DFT results

formula & symmetry & functional & remark & result \\
\hline
CdCo$_3$N & Pm-3m & BEEF-vdW & - & total spin moment 3.40 μB/formula unit \\
HfWCrN$_3$ & P3m1 & DFT-r2SCAN & not the ground state & magnetic moment 0.00 μB per formula unit \\
Al$_3$Dy & P6$_3$/mmc & DFT-r2SCAN & 4f moments left out & magnetic moment 0.00 μB/formula unit \\
Co$_3$RuSi$_4$ & R3 & DFT (LDA) & - & net magnetic moment 0.45 μB per formula unit \\
BiNbO3Cl2 & C2/m & HSE06+D3 & - & net moment per formula unit 0.00 μB \\
Al$_2$PdMo$_2$B$_2$ & Cmmm & DFT-PBEsol & - & total magnetic moment per formula unit 0.00 μB \\
Zn$_2$PBr & I-42d & DFT-HSE06 & - & total moment μ$_{tot}$ 0.00 μB per formula unit \\
alpha-PbCsCl$_3$ & - & DFT-r2SCAN & - & total magnetization per formula unit 0.00 Bohr magnetons \\
CaScPd2 & P4/mmm & DFT-r2SCAN & - & total moment μ$_{tot}$ 0.00 μB per formula unit \\
BiTi$_2$Sc$_2$Sb & I4mm & DFT-r2SCAN & - & total moment μ$_{tot}$ 0.00 μB per formula unit \\
In$_3$PdSr$_2$ & Cm & DFT-r2SCAN & - & net moment 0.00 μB/formula unit \\
La12Ru36Si23C & P-6m2 & DFT-r2SCAN & - & total magnetic moment 0.00 μB per formula unit \\
AgHgTeCl & Pbam & r²SCAN+rVV10 & - & total spin moment 0.00 μB/formula unit \\
Co$_2$MgCd$_3$O$_6$ & P31m & DFT-HSE06 & not the ground state & total magnetic moment 6.0 μB/formula unit \\
CrThP & P4/nmm & DFT-r2SCAN & - & net magnetic moment 0.00 μB/formula unit \\
CoLa$_4$Ge & C2/c & DFT-r2SCAN & - & total moment μ$_{tot}$ 0.80 μB per formula unit \\